Simulation summary

## tetragonal YSi$_2$ (103)/orthorhombic MoO$_3$ (100) interface
r2SCAN+rVV10 with HSE06 band edges results
remark: this method failed a lab check: a barrier's change between two metals on one substrate
n-type Schottky barrier: 0.18 eV
p-type Schottky barrier: 3.02 eV

## In(101) on Nb2O5(100) (B-type pentoxide structure)
r2SCAN+rVV10 with HSE06 band edges results
n-type Schottky barrier: 0.335 eV

## cubic Nb (110)/hexagonal YInO$_3$ (11$\bar{2}$0) interface
r2SCAN+rVV10 with HSE06 band edges results
remark: this method failed a lab check: a barrier's change between two metals on one substrate
n-type Schottky barrier: 0.23 eV
p-type Schottky barrier: 3.34 eV

## monolayer h-BN on Cu3Au(111)
r2SCAN+rVV10 with HSE06 band edges results
n-type Schottky barrier: 3.221 eV
p-type Schottky barrier: 2.40 eV

## P63/mmc Sr(10-10) on Fm-3m SrF2(111)
r2SCAN+rVV10 with HSE06 band edges results
remark: this method failed a lab check: a barrier's change between two metals on one substrate
n-type Schottky barrier: 1.14 eV
p-type Schottky barrier: 7.93 eV

## cubic Au (111)/rhombohedral La$_2$GeI$_2$ (0001) interface
r2SCAN+rVV10 with HSE06 band edges results
remark: this method failed a lab check: a barrier's change between two metals on one substrate
n-type Schottky barrier: 0.121 eV
p-type Schottky barrier: 0.515 eV

## hexagonal Re (0001)/tetragonal SnO$_2$ (101) interface
r2SCAN+rVV10 with HSE06 band edges results
remark: this method failed a lab check: a barrier's change between two metals on one substrate
n-type Schottky barrier: -0.02 eV
p-type Schottky barrier: 2.87 eV

## Ge_Ga substitutional defect at the interface between Pt(001) and GaN(0001), 1.42 x 10^14 cm^-2
r²SCAN results
remark: the cell has a built-in field; a lone dopant may differ; an idealized interface; this method failed its lab check on Si and Ge
electron injection barrier at the contact: 1.40 eV
Schottky barrier height to p-type material, φ$_{Bp}$: 0.95 eV

## monoclinic MoO$_2$ (10$\bar{1}$)/hexagonal SrCuAs (10$\bar{1}$0) interface
r2SCAN+rVV10 with HSE06 band edges results
remark: this method failed a lab check: a barrier's change between two metals on one substrate
n-type Schottky barrier: 0.67 eV
p-type Schottky barrier: -0.14 eV

## monolayer PtTe2 on Pt(110)
r2SCAN+rVV10 with HSE06 band edges results
remark: this method failed a lab check: a barrier's change between two contacts, against spectra
n-type Schottky barrier: 1.033 eV
p-type Schottky barrier: -0.382 eV

## tetragonal ZrAl$_3$ (001)/trigonal Rb$_2$PtC$_2$ (10$\bar{1}$0) interface
r2SCAN+rVV10 with HSE06 band edges results
remark: this method failed a lab check: a barrier's change between two metals on one substrate
n-type Schottky barrier: 1.36 eV
p-type Schottky barrier: 0.13 eV

## film of RhGe on In$_2$AsP (110)
r2SCAN with HSE06 band edges results
remark: this method failed a lab check: a barrier's change between two contacts on one III–V crystal; this method failed a lab check: a barrier's change between two nitrides or other such compounds on Si or Ge
n-type Schottky barrier: 0.0236 eV
p-type Schottky barrier: 0.727 eV

## film of Pt$_3$Ga on Si (110)
r2SCAN with HSE06 band edges results
remark: this method failed its lab check
n-type Schottky barrier: 0.47 eV
p-type Schottky barrier: 0.65 eV

## film of Hf on β-Ga$_2$O$_3$ (001)
r2SCAN with HSE06 band edges results
remark: this method failed its lab check
n-type Schottky barrier: -0.04 eV
p-type Schottky barrier: 4.23 eV

## Pm-3m Sr3SnO(110) on I-42d CaGeN2(110)
r2SCAN+rVV10 with HSE06 band edges results
remark: this method failed a lab check: a barrier's change between two metals on one substrate
n-type Schottky barrier: 2.03 eV
p-type Schottky barrier: 1.98 eV

## film of Cu$_2$As on Si (100)
r2SCAN with HSE06 band edges results
remark: this method failed its lab check
n-type Schottky barrier: 0.25 eV
p-type Schottky barrier: 0.87 eV

## Pb on Ge(001)
r2SCAN with HSE06 band edges results
n-type Schottky barrier: 0.674 eV
p-type Schottky barrier: -0.0209 eV
expt.: Pb on Ge: Schottky barrier for electrons 0.38 eV (300 K)

## Sc on AlP(001)
r2SCAN with HSE06 band edges results
remark: this method failed a lab check: a barrier's change between two contacts on one III–V crystal; this method failed a lab check: a barrier's change between two nitrides or other such compounds on Si or Ge
n-type Schottky barrier: 0.304 eV
p-type Schottky barrier: 1.95 eV

## P-6m2 NbN(10-10) on P-1 In4Sn3O12(001)
r2SCAN+rVV10 with HSE06 band edges results
remark: this method failed a lab check: a barrier's change between two metals on one substrate
n-type Schottky barrier: -0.66 eV
p-type Schottky barrier: 3.44 eV

## film of Mo$_3$Si on diamond (111)
r2SCAN with HSE06 band edges results
remark: this method failed its lab check
n-type Schottky barrier: 4.18 eV
p-type Schottky barrier: 1.12 eV

## film of Cr$_3$Ga on ZnO (0001)
r2SCAN with HSE06 band edges results
remark: this method failed its lab check
n-type Schottky barrier: -1.21 eV
p-type Schottky barrier: 3.71 eV

## RuGa on GaN(0001)
r2SCAN with HSE06 band edges results
remark: this method failed its lab check
n-type Schottky barrier: 1.06 eV
p-type Schottky barrier: 2.09 eV

## Ca on O-terminated diamond(111)
r2SCAN with HSE06 band edges results
remark: this method failed its lab check
n-type Schottky barrier: 4.19 eV
p-type Schottky barrier: 1.10 eV

## film of Pd$_2$Si on InAs (100)
r2SCAN with HSE06 band edges results
remark: this method failed a lab check: a barrier's change between two contacts on one III–V crystal; this method failed a lab check: a barrier's change between two nitrides or other such compounds on Si or Ge
n-type Schottky barrier: -0.398 eV
p-type Schottky barrier: 0.647 eV

## cubic CoSi (100)/orthorhombic PbZrO$_3$ (001) interface
r2SCAN+rVV10 with HSE06 band edges results
remark: this method failed a lab check: a barrier's change between two metals on one substrate
n-type Schottky barrier: 0.923 eV
p-type Schottky barrier: 2.61 eV

## hexagonal Os (0001)/cubic CsHgF$_3$ (100) interface
r2SCAN+rVV10 with HSE06 band edges results
remark: this method failed a lab check: a barrier's change between two metals on one substrate
n-type Schottky barrier: -0.0609 eV
p-type Schottky barrier: 2.39 eV

## P213 CoSi(100) on Imma Zn2SnO4(001) [spinel (100)]
r2SCAN+rVV10 with HSE06 band edges results
remark: this method failed a lab check: a barrier's change between two metals on one substrate
n-type Schottky barrier: 0.00854 eV
p-type Schottky barrier: 2.81 eV

## VSi2 on Si(110), with segregated Ge
r2SCAN with HSE06 band edges results
remark: this method failed its lab check
n-type Schottky barrier: 0.65 eV
p-type Schottky barrier: 0.47 eV

## monolayer GeS contacted by PtTe$_2$
r2SCAN+rVV10 with HSE06 band edges results
remark: this method failed a lab check: a barrier's change between two contacts, against spectra
n-type Schottky barrier: 1.16 eV
p-type Schottky barrier: 1.24 eV

## tetragonal Sn (100)/GaSe (0001) (P$\bar{6}$m2) interface
r2SCAN+rVV10 with HSE06 band edges results
remark: this method failed a lab check: a barrier's change between two metals on one substrate
n-type Schottky barrier: 0.56 eV
p-type Schottky barrier: 1.22 eV

## cubic ThTe (111)/InSe (0001) (P6$_3$/mmc) interface
r2SCAN+rVV10 with HSE06 band edges results
remark: this method failed a lab check: a barrier's change between two metals on one substrate
n-type Schottky barrier: 0.84 eV
p-type Schottky barrier: 0.28 eV

## W (110) (Im$\bar{3}$m)/cubic BeS (110) interface
r2SCAN+rVV10 with HSE06 band edges results
remark: this method failed a lab check: a barrier's change between two metals on one substrate
n-type Schottky barrier: 1.27 eV
p-type Schottky barrier: 2.81 eV